With PET-OMAD-S (machine-learned potential), we obtain for tetragonal Cd4S2TeSe (space group I-42m, no. 121) a unit cell volume (16 atoms) of 443.9 Å³ and a volume per atom of 27.74 Å³. With DFT (r2SCAN), we obtain for rhombohedral Y2Ni15Ag2 (space group R-3m, no. 166) a unit cell volume (hexagonal axes) of 734.2 Å³ and a number of formula units Z of 3. With DFT (PBEsol), we obtain for SiC (space group Imm2) a cell volume V (Z = 6) of 129.9 Å³. With SevenNet-l3i5 (machine-learned potential), we obtain for beta-tellurium trioxide a unit cell volume (hexagonal axes) of 291.5 Å³ and a number of atoms in the cell of 24. With DFT (LDA), we obtain for fluorite-type Al2Cu (space group Fm-3m) a unit cell volume of 182.8 Å³, a number of atoms in the cell of 12 and a volume per atom of 15.23 Å³. With DFT (r2SCAN), we obtain for orthorhombic LiZn3Ga (space group Cmcm, no. 63) a unit cell volume (20 atoms) of 301.2 Å³. Calculations on SnHfO4 (space group Cmmm) with MACE-MPA-0 (machine-learned potential) yield a cell volume (12 atoms) of 152.3 Å³. With PET-MAD-S 1.6 (machine-learned potential), we obtain for Pb3Si3N8 (space group Pm) a unit cell volume (Z = 1) of 195.0 Å³. With PBE+D3(BJ), we obtain for monoclinic SbGaSe2S (space group Pm, no. 6) a unit cell volume (Z = 2) of 244.4 Å³. With BLYP, we obtain for CsBiO3 (space group Pm-3m) a volume of the unit cell of 94.83 Å³, a number of formula units Z of 1 and a volume per atom of 18.96 Å³. Calculations on tetragonal MgZr2Ag (space group P4mm, no. 99) with DFT (r2SCAN) yield a cell volume V (Z = 1) of 84.96 Å³ and a volume per atom of 21.24 Å³. With PET-OMat-S (machine-learned potential), we obtain for orthorhombic Ta2Mn3Al (space group Cmmm, no. 65) a conventional cell volume (12 atoms) of 166.1 Å³. Calculations on AgAuSn4Bi6 (space group P1) with r²SCAN+rVV10 yield a unit-cell volume (Z = 1) of 438.8 Å³. With r²SCAN+rVV10, we obtain for triclinic C5H5NIBr (space group P-1, no. 2) a cell volume V (Z = 2) of 366.9 Å³. Calculations on orthorhombic Hf3N4 (hafnium(IV) nitride) (space group Pnma, no. 62) with DFT (r2SCAN) yield a unit cell volume of 341.6 Å³, a number of formula units Z of 4 and a volume per atom of 12.20 Å³. Calculations on tetragonal MgNiO2 (space group P42/mmc, no. 131) with r²SCAN+U yield a volume of the conventional unit cell (Z = 4) of 147.0 Å³. With EAM (force field), we obtain for Mo3Ag (space group Pm-3n) a cell volume (Z = 2) of 132.6 Å³. With r²SCAN+rVV10, we obtain for monoclinic LiMo3NS5 (space group Cm, no. 8) a unit cell volume of 324.4 Å³ and a number of formula units Z of 2. With DFT (r2SCAN), we obtain for orthorhombic NiIr2 (space group Immm, no. 71) a volume of the conventional unit cell (6 atoms) of 78.24 Å³. With PET-OMat-S (machine-learned potential), we obtain for rhombohedral Ti5Si (space group R32, no. 155) a conventional cell volume (hexagonal axes) of 292.6 Å³ and a number of atoms in the cell of 18. Calculations on PtCo2Cu2Al5 (space group C2/m) with BEEF-vdW yield a conventional cell volume (Z = 2) of 279.6 Å³. Calculations on 2H-aluminum phosphide with DFT (PBEsol) yield a volume of the conventional unit cell of 83.05 Å³, a number of atoms in the cell of 4 and a volume per atom of 20.76 Å³. Calculations on hexagonal niobium diboride with LAK yield a unit cell volume (3 atoms) of 28.23 Å³. With r²SCAN+rVV10, we obtain for hexagonal La3CuSnSe7 (space group P63, no. 173) a cell volume V (24 atoms) of 628.3 Å³.